We ran r2SCAN on monoclinic CuPuF5 in C2/c and found that its calculated E_gap is 0.00 eV.